BEEF-vdW predicts that tetragonal BiOBr in P4/nmm has a unit-cell volume (Z = 2) of 142.1 Å³.